Computed values

1. LiMnPaSe4 in Imma: r2SCAN+rVV10 volume of the conventional unit cell (28 atoms) 698.6 Å³
2. CoRu2S6 in Pbca: r2SCAN+rVV10 volume of the conventional unit cell 523.8 Å³, number of atoms in the cell 36
3. MnV2O7 in R-3: r2SCAN volume of the conventional unit cell (hexagonal axes, 30 atoms) 455.1 Å³
4. BaCaNi3Ge2 in Pmma: r2SCAN volume of the conventional unit cell 280.1 Å³, number of formula units Z 2
5. Na2Pu2TiSe6 in C2/m: r2SCAN+rVV10 volume of the conventional unit cell 577.3 Å³, number of formula units Z 2
6. Ni3Sn in Pmmn: PBEsol volume of the conventional unit cell 99.34 Å³, number of formula units Z 2, volume per atom 12.42 Å³
7. Ca3As4 in Fdd2: r2SCAN+rVV10 volume of the conventional unit cell (56 atoms) 1368 Å³, volume per atom 24.42 Å³
8. CsVOBr2Cl2 in C2: WC volume of the conventional unit cell (14 atoms) 425.2 Å³
9. Ti4O5 in I4/m: PBEsol volume of the conventional unit cell (18 atoms) 177.2 Å³
10. Pb3Si5 in R3m: MACE-MPA-0 (machine-learned potential) volume of the conventional unit cell (hexagonal axes) 669.0 Å³, number of atoms in the cell 24
11. BaPd3Ge in Imma: r2SCAN volume of the conventional unit cell (Z = 4) 435.8 Å³
12. TiAl5 in C2/m: LDA volume of the conventional unit cell 187.8 Å³, number of formula units Z 2, volume per atom 15.65 Å³
13. AuPdSb in F-43m: MS-B86bl volume of the conventional unit cell (12 atoms) 252.2 Å³
14. KLi2Hg3 in P6/mmm: r2SCAN volume of the conventional unit cell 149.3 Å³, number of formula units Z 1
15. CaTiIrAl in P4/nmm: PBEsol volume of the conventional unit cell 135.8 Å³, number of atoms in the cell 8, volume per atom 16.97 Å³
16. VRh7 in Fm-3m: rev-vdW-DF2 volume of the conventional unit cell (Z = 4) 435.8 Å³
17. PdAuSn8 in C222: PET-OMat-S (machine-learned potential) volume of the conventional unit cell (20 atoms) 514.0 Å³
18. CuAu-ordered InGaSb2 in P-4m2: PET-OMAD-S (machine-learned potential) volume of the conventional unit cell (4 atoms) 126.0 Å³, volume per atom 31.51 Å³
19. orthorhombic ErVO3: r2SCAN volume of the conventional unit cell (Z = 4) 219.8 Å³
20. cubic CsTaO3: HSE06 volume of the conventional unit cell 68.85 Å³, number of formula units Z 1
21. Ta2ZrTiN4 in Cmmm: r2SCAN volume of the conventional unit cell 171.1 Å³, number of formula units Z 2, volume per atom 10.69 Å³
22. LiMg2Hf4B12H in R3m: r2SCAN volume of the conventional unit cell (hexagonal axes) 595.2 Å³, number of atoms in the cell 60
23. CaZr2Ni2 in I4/mmm: r2SCAN+rVV10 volume of the conventional unit cell (10 atoms) 199.6 Å³, volume per atom 19.96 Å³
24. orthorhombic Ag3Sn: r2SCAN+SOC volume of the conventional unit cell (Z = 2) 150.4 Å³